[r2SCAN] Pd3Li2B (space group P4_332): cell volume (Z = 4) = 310.8 Å³